Formula	Space group	Method	Unit-cell volume (Z = 1) [Å³]	Volume per atom [Å³]
Rb7DyFe6O2(PO4)8	P-1, No. 2	r2SCAN+U	823.8	14.71